DFT results

At the r2SCAN level, YGeH in Cmcm shows a r2SCAN electron-phonon resistivity at room temperature in the lowest-resistivity direction of 18.91 μΩ cm.

According to r2SCAN, Ta₂AuC in P6₃/mmc has a r2SCAN electron-phonon resistivity at room temperature in the lowest-resistivity direction of 18.73 μΩ cm.

According to r2SCAN, MgPd2Sn2 in P-3m1 has a r2SCAN electron-phonon resistivity at room temperature in the lowest-resistivity direction of 6.97 μΩ cm, a r2SCAN electrical resistivity anisotropy ratio (max/min) of 1.86, a phonon-limited resistivity at 77 K from the Ziman formula (r2SCAN) of 1.89 μΩ cm, a temperature coefficient of resistivity (TCR) due to electron-phonon scattering at room temperature, calculated with r2SCAN of 0.35 % per K, a τ_Drude(300 K) of 20.8 fs and a Drude plasma frequency calculated with r2SCAN of 4.84 eV.

According to r2SCAN, LiMgHg₂ in Fm3̄m has a r2SCAN electron-phonon resistivity at room temperature in the lowest-resistivity direction of 9.20 μΩ cm, a r2SCAN electrical resistivity anisotropy ratio (max/min) of 1, a phonon-limited resistivity at 77 K from the Ziman formula (r2SCAN) of 2.00 μΩ cm, a temperature coefficient of resistivity (TCR) due to electron-phonon scattering at room temperature, calculated with r2SCAN of 0.35 % per K, a τ_Drude(300 K) of 7.2 fs and a Drude plasma frequency calculated with r2SCAN of 8.61 eV.

At the r2SCAN level, ScSn in I4₁/amd shows a r2SCAN electron-phonon resistivity at room temperature in the lowest-resistivity direction of 18.80 μΩ cm, a r2SCAN electrical resistivity anisotropy ratio (max/min) of 1.44, a phonon-limited resistivity at 77 K from the Ziman formula (r2SCAN) of 3.25 μΩ cm, a temperature coefficient of resistivity (TCR) due to electron-phonon scattering at room temperature, calculated with r2SCAN of 0.364 % per K, a r2SCAN Drude scattering time τ at room temperature of 24.3 fs and a Drude plasma frequency calculated with r2SCAN of 3.10 eV.

At the r2SCAN level, Th₃NiGa₂Al₃ in P6̄2m shows a r2SCAN electron-phonon resistivity at room temperature in the lowest-resistivity direction of 62.19 μΩ cm, a r2SCAN electrical resistivity anisotropy ratio (max/min) of 1.26, a phonon-limited resistivity at 77 K from the Ziman formula (r2SCAN) of 11.15 μΩ cm, a temperature coefficient of resistivity (TCR) due to electron-phonon scattering at room temperature, calculated with r2SCAN of 0.36 % per K, a τ_Drude(300 K) of 9.0 fs and a Drude plasma frequency calculated with r2SCAN of 2.86 eV.

At the r2SCAN level, BaSn₅ in P6/mmm shows a r2SCAN electron-phonon resistivity at room temperature in the lowest-resistivity direction of 40.73 μΩ cm.

According to r2SCAN, LiMgPdAl in F4̄3m has a r2SCAN electron-phonon resistivity at room temperature in the lowest-resistivity direction of 5.53 μΩ cm, a r2SCAN electrical resistivity anisotropy ratio (max/min) of 1, a phonon-limited resistivity at 77 K from the Ziman formula (r2SCAN) of 0.73 μΩ cm, a temperature coefficient of resistivity (TCR) due to electron-phonon scattering at room temperature, calculated with r2SCAN of 0.39 % per K, a r2SCAN Drude scattering time τ at room temperature of 14.8 fs and a Drude plasma frequency calculated with r2SCAN of 7.72 eV.

According to r2SCAN, YCuSi in P6₃/mmc has a r2SCAN electron-phonon resistivity at room temperature in the lowest-resistivity direction of 36.46 μΩ cm, a r2SCAN electrical resistivity anisotropy ratio (max/min) of 2.54, a phonon-limited resistivity at 77 K from the Ziman formula (r2SCAN) of 6.20 μΩ cm, a phonon-limited TCR at room temperature of 0.374 % per K, a r2SCAN Drude scattering time τ at room temperature of 13.3 fs and a Drude plasma frequency calculated with r2SCAN of 2.84 eV.

At the r2SCAN level, Nb₃Re in Fm3̄m shows a r2SCAN electron-phonon resistivity at room temperature in the lowest-resistivity direction of 6.54 μΩ cm, a r2SCAN electrical resistivity anisotropy ratio (max/min) of 1, a resistivity due to phonon scattering at 77 K, calculated with Ziman's formula of 0.82 μΩ cm, a temperature coefficient of resistivity (TCR) due to electron-phonon scattering at room temperature, calculated with r2SCAN of 0.37 % per K, a r2SCAN Drude scattering time τ at room temperature of 12.3 fs and a Drude plasma frequency calculated with r2SCAN of 7.82 eV.

At the r2SCAN level, CaRu₂As₂ in I4/mmm shows a r2SCAN electron-phonon resistivity at room temperature in the lowest-resistivity direction of 15.91 μΩ cm, a r2SCAN electrical resistivity anisotropy ratio (max/min) of 1.76, a phonon-limited resistivity at 77 K from the Ziman formula (r2SCAN) of 3.82 μΩ cm, a temperature coefficient of resistivity (TCR) due to electron-phonon scattering at room temperature, calculated with r2SCAN of 0.36 % per K, a r2SCAN Drude scattering time τ at room temperature of 15.0 fs and a Drude plasma frequency calculated with r2SCAN of 3.82 eV.

At the r2SCAN level, CsCl-type TiRu shows a r2SCAN electron-phonon resistivity at room temperature in the lowest-resistivity direction of 5.21 μΩ cm, a r2SCAN electrical resistivity anisotropy ratio (max/min) of 1, a resistivity due to phonon scattering at 77 K, calculated with Ziman's formula of 0.47 μΩ cm, a temperature coefficient of resistivity (TCR) due to electron-phonon scattering at room temperature, calculated with r2SCAN of 0.40 % per K, a r2SCAN Drude scattering time τ at room temperature of 42.0 fs and a Drude plasma frequency calculated with r2SCAN of 4.73 eV.

At the r2SCAN level, SrNi₂P₂ in I4/mmm shows a r2SCAN electron-phonon resistivity at room temperature in the lowest-resistivity direction of 23.99 μΩ cm.

According to r2SCAN, KCo₂P₂ in I4/mmm has a r2SCAN electron-phonon resistivity at room temperature in the lowest-resistivity direction of 12.13 μΩ cm, a r2SCAN electrical resistivity anisotropy ratio (max/min) of 18.52, a resistivity due to phonon scattering at 77 K, calculated with Ziman's formula of 1.79 μΩ cm, a temperature coefficient of resistivity (TCR) due to electron-phonon scattering at room temperature, calculated with r2SCAN of 0.40 % per K, a r2SCAN Drude scattering time τ at room temperature of 25.0 fs and a Drude plasma frequency calculated with r2SCAN of 3.32 eV.

According to r2SCAN, V₆RhGa in Pm3̄ has a r2SCAN electron-phonon resistivity at room temperature in the lowest-resistivity direction of 97.47 μΩ cm, a r2SCAN electrical resistivity anisotropy ratio (max/min) of 1, a phonon-limited resistivity at 77 K from the Ziman formula (r2SCAN) of 10.31 μΩ cm, a temperature coefficient of resistivity (TCR) due to electron-phonon scattering at room temperature, calculated with r2SCAN of 0.385 % per K, a r2SCAN Drude scattering time τ at room temperature of 6.1 fs and a Drude plasma frequency calculated with r2SCAN of 2.88 eV.

At the r2SCAN level, BaPdGe in P2₁3 shows a r2SCAN electron-phonon resistivity at room temperature in the lowest-resistivity direction of 47.89 μΩ cm, a r2SCAN electrical resistivity anisotropy ratio (max/min) of 1, a phonon-limited resistivity at 77 K from the Ziman formula (r2SCAN) of 9.18 μΩ cm, a temperature coefficient of resistivity (TCR) due to electron-phonon scattering at room temperature, calculated with r2SCAN of 0.35 % per K, a τ_Drude(300 K) of 22.4 fs and a Drude plasma frequency calculated with r2SCAN of 2.13 eV.

According to r2SCAN, Be₂ZnP₂ in P3̄m1 has a r2SCAN electron-phonon resistivity at room temperature in the lowest-resistivity direction of 67.54 μΩ cm, a r2SCAN electrical resistivity anisotropy ratio (max/min) of 1.22, a phonon-limited resistivity at 77 K from the Ziman formula (r2SCAN) of 8.83 μΩ cm, a phonon-limited TCR at room temperature of 0.41 % per K, a r2SCAN Drude scattering time τ at room temperature of 11.1 fs and a Drude plasma frequency calculated with r2SCAN of 2.48 eV.

At the r2SCAN level, CrB-type calcium monosilicide shows a r2SCAN electron-phonon resistivity at room temperature in the lowest-resistivity direction of 23.69 μΩ cm, a r2SCAN electrical resistivity anisotropy ratio (max/min) of 2.89, a phonon-limited resistivity at 77 K from the Ziman formula (r2SCAN) of 3.75 μΩ cm, a temperature coefficient of resistivity (TCR) due to electron-phonon scattering at room temperature, calculated with r2SCAN of 0.392 % per K, a τ_Drude(300 K) of 18.1 fs and a Drude plasma frequency calculated with r2SCAN of 2.71 eV.

According to r2SCAN, D022 TaNi₃ has a r2SCAN electron-phonon resistivity at room temperature in the lowest-resistivity direction of 8.89 μΩ cm, a r2SCAN electrical resistivity anisotropy ratio (max/min) of 1.31, a phonon-limited resistivity at 77 K from the Ziman formula (r2SCAN) of 1.24 μΩ cm, a temperature coefficient of resistivity (TCR) due to electron-phonon scattering at room temperature, calculated with r2SCAN of 0.37 % per K, a τ_Drude(300 K) of 26.9 fs and a Drude plasma frequency calculated with r2SCAN of 4.34 eV.

According to r2SCAN, CaCo₂Si₂ in I4/mmm has a r2SCAN electron-phonon resistivity at room temperature in the lowest-resistivity direction of 8.44 μΩ cm, a r2SCAN electrical resistivity anisotropy ratio (max/min) of 1.68, a resistivity due to phonon scattering at 77 K, calculated with Ziman's formula of 1.06 μΩ cm, a temperature coefficient of resistivity (TCR) due to electron-phonon scattering at room temperature, calculated with r2SCAN of 0.406 % per K, a r2SCAN Drude scattering time τ at room temperature of 24.9 fs and a Drude plasma frequency calculated with r2SCAN of 4.12 eV.

According to r2SCAN, LaCo₂B₂ in I4/mmm has a r2SCAN electron-phonon resistivity at room temperature in the lowest-resistivity direction of 19.00 μΩ cm, a r2SCAN electrical resistivity anisotropy ratio (max/min) of 1.39, a phonon-limited resistivity at 77 K from the Ziman formula (r2SCAN) of 2.92 μΩ cm, a temperature coefficient of resistivity (TCR) due to electron-phonon scattering at room temperature, calculated with r2SCAN of 0.42 % per K, a r2SCAN Drude scattering time τ at room temperature of 14.4 fs and a Drude plasma frequency calculated with r2SCAN of 3.82 eV.

According to r2SCAN, Pd5InSi in P4/mmm has a r2SCAN electron-phonon resistivity at room temperature in the lowest-resistivity direction of 7.38 μΩ cm, a r2SCAN electrical resistivity anisotropy ratio (max/min) of 1.06, a phonon-limited resistivity at 77 K from the Ziman formula (r2SCAN) of 1.37 μΩ cm, a temperature coefficient of resistivity (TCR) due to electron-phonon scattering at room temperature, calculated with r2SCAN of 0.36 % per K, a τ_Drude(300 K) of 23.0 fs and a Drude plasma frequency calculated with r2SCAN of 5.26 eV.

At the r2SCAN level, LaPtGe2 in Cmcm shows a r2SCAN electron-phonon resistivity at room temperature in the lowest-resistivity direction of 22.32 μΩ cm.

According to r2SCAN, CrB-type niobium monoboride has a r2SCAN electron-phonon resistivity at room temperature in the lowest-resistivity direction of 8.37 μΩ cm.

At the r2SCAN level, Ca₃Ir₄Al₄ in I4̄3m shows a r2SCAN electron-phonon resistivity at room temperature in the lowest-resistivity direction of 56.38 μΩ cm, a r2SCAN electrical resistivity anisotropy ratio (max/min) of 1, a phonon-limited resistivity at 77 K from the Ziman formula (r2SCAN) of 9.05 μΩ cm, a temperature coefficient of resistivity (TCR) due to electron-phonon scattering at room temperature, calculated with r2SCAN of 0.37 % per K, a τ_Drude(300 K) of 18.9 fs and a Drude plasma frequency calculated with r2SCAN of 2.14 eV.

According to r2SCAN, HfCu₂Si₂ in I4/mmm has a r2SCAN electron-phonon resistivity at room temperature in the lowest-resistivity direction of 24.01 μΩ cm, a r2SCAN electrical resistivity anisotropy ratio (max/min) of 1.45, a phonon-limited resistivity at 77 K from the Ziman formula (r2SCAN) of 4.39 μΩ cm, a temperature coefficient of resistivity (TCR) due to electron-phonon scattering at room temperature, calculated with r2SCAN of 0.372 % per K, a r2SCAN Drude scattering time τ at room temperature of 17.2 fs and a Drude plasma frequency calculated with r2SCAN of 3.26 eV.

According to r2SCAN, MgZrRh₂ in Fm3̄m has a r2SCAN electron-phonon resistivity at room temperature in the lowest-resistivity direction of 10.25 μΩ cm, a r2SCAN electrical resistivity anisotropy ratio (max/min) of 1, a phonon-limited resistivity at 77 K from the Ziman formula (r2SCAN) of 1.59 μΩ cm, a temperature coefficient of resistivity (TCR) due to electron-phonon scattering at room temperature, calculated with r2SCAN of 0.364 % per K, a r2SCAN Drude scattering time τ at room temperature of 38.8 fs and a Drude plasma frequency calculated with r2SCAN of 3.51 eV.

According to r2SCAN, CsCl-type LiPd has a r2SCAN electron-phonon resistivity at room temperature in the lowest-resistivity direction of 2.71 μΩ cm, a r2SCAN electrical resistivity anisotropy ratio (max/min) of 1, a phonon-limited resistivity at 77 K from the Ziman formula (r2SCAN) of 0.46 μΩ cm, a temperature coefficient of resistivity (TCR) due to electron-phonon scattering at room temperature, calculated with r2SCAN of 0.38 % per K, a r2SCAN Drude scattering time τ at room temperature of 35.2 fs and a Drude plasma frequency calculated with r2SCAN of 7.17 eV.

According to r2SCAN, SrPtN in P4₂/mmc has a r2SCAN electron-phonon resistivity at room temperature in the lowest-resistivity direction of 3.29 μΩ cm, a r2SCAN electrical resistivity anisotropy ratio (max/min) of 29.97, a phonon-limited resistivity at 77 K from the Ziman formula (r2SCAN) of 0.69 μΩ cm, a temperature coefficient of resistivity (TCR) due to electron-phonon scattering at room temperature, calculated with r2SCAN of 0.43 % per K, a τ_Drude(300 K) of 45.4 fs and a Drude plasma frequency calculated with r2SCAN of 4.71 eV.

According to r2SCAN, Li₂NiSi in P4/nmm has a r2SCAN electron-phonon resistivity at room temperature in the lowest-resistivity direction of 14.10 μΩ cm.

At the r2SCAN level, CaThBe₂Si₂ in P3̄m1 shows a r2SCAN electron-phonon resistivity at room temperature in the lowest-resistivity direction of 21.91 μΩ cm, a r2SCAN electrical resistivity anisotropy ratio (max/min) of 1.28, a phonon-limited resistivity at 77 K from the Ziman formula (r2SCAN) of 2.09 μΩ cm, a temperature coefficient of resistivity (TCR) due to electron-phonon scattering at room temperature, calculated with r2SCAN of 0.425 % per K, a τ_Drude(300 K) of 24.6 fs and a Drude plasma frequency calculated with r2SCAN of 2.90 eV.

According to r2SCAN, Ca₂RhH₆ in Fm3̄m has a r2SCAN electron-phonon resistivity at room temperature in the lowest-resistivity direction of 16.23 μΩ cm, a r2SCAN electrical resistivity anisotropy ratio (max/min) of 1, a phonon-limited resistivity at 77 K from the Ziman formula (r2SCAN) of 1.39 μΩ cm, a phonon-limited TCR at room temperature of 0.56 % per K, a r2SCAN Drude scattering time τ at room temperature of 34.1 fs and a Drude plasma frequency calculated with r2SCAN of 2.97 eV.